Simulation summary

At the r²SCAN level, Ba3Mg2Au4Zn2 [P-3m1] shows a ħω_p of 3.74 eV, a root mean square (RMS) electron velocity on the Fermi surface of 4.90 ×10⁵ m/s, a ρ0 × λ of 20.6 ×10⁻¹⁶ Ω m², a smallest intraband plasma frequency of 3.32 eV, an ωp,max of 3.94 eV and a best-axis ρλ of 18.0 ×10⁻¹⁶ Ω m². According to r²SCAN, FeCo2Al4 [I4/mmm, tetragonal] has a ħω_p of 3.07 eV, a root mean square (RMS) electron velocity on the Fermi surface of 4.60 ×10⁵ m/s, a ρ0 × λ of 25.6 ×10⁻¹⁶ Ω m², a smallest intraband plasma frequency of 2.81 eV, an ωp,max of 3.19 eV and a best-axis ρλ of 23.2 ×10⁻¹⁶ Ω m². According to r²SCAN, Ga5Bi [Cmmm, orthorhombic] has a ħω_p of 8.92 eV, a root mean square (RMS) electron velocity on the Fermi surface of 12.9 ×10⁵ m/s, a ρ0 × λ of 8.38 ×10⁻¹⁶ Ω m², a smallest intraband plasma frequency of 8.52 eV, an ωp,max of 9.24 eV and a best-axis ρλ of 7.76 ×10⁻¹⁶ Ω m². At the r²SCAN level, LaSc2Ag2 [P4/mbm, tetragonal] shows a ħω_p of 2.17 eV, a root mean square (RMS) electron velocity on the Fermi surface of 2.24 ×10⁵ m/s, a ρ0 × λ of 26.1 ×10⁻¹⁶ Ω m², a smallest intraband plasma frequency of 2.09 eV, an ωp,max of 2.31 eV and a best-axis ρλ of 24.1 ×10⁻¹⁶ Ω m². At the r²SCAN level, Ti5S8 [C2/m, monoclinic] shows a ħω_p of 1.58 eV, a root mean square (RMS) electron velocity on the Fermi surface of 2.23 ×10⁵ m/s, a ρ0 × λ of 46.7 ×10⁻¹⁶ Ω m², a smallest intraband plasma frequency of 1.04 eV, an ωp,max of 2.15 eV and a best-axis ρλ of 26.8 ×10⁻¹⁶ Ω m². According to r2SCAN+rVV10, K3PaPu2Se6 [C2/m, monoclinic] has a ħω_p of 0.44 eV, a root mean square (RMS) electron velocity on the Fermi surface of 0.49 ×10⁵ m/s, a ρ0 × λ of 140 ×10⁻¹⁶ Ω m², a smallest intraband plasma frequency of 0.14 eV, an ωp,max of 0.62 eV and a best-axis ρλ of 78.2 ×10⁻¹⁶ Ω m². At the r²SCAN level, Zr3BSe2 [Fddd] shows a ħω_p of 1.47 eV, a root mean square (RMS) electron velocity on the Fermi surface of 2.43 ×10⁵ m/s, a ρ0 × λ of 63.5 ×10⁻¹⁶ Ω m², a smallest intraband plasma frequency of 1.04 eV, an ωp,max of 1.83 eV and a best-axis ρλ of 48.8 ×10⁻¹⁶ Ω m². At the r²SCAN level, GdBe13 [Fm-3c, cubic] shows a ħω_p of 3.50 eV, a root mean square (RMS) electron velocity on the Fermi surface of 5.10 ×10⁵ m/s and a ρ0 × λ of 22.0 ×10⁻¹⁶ Ω m².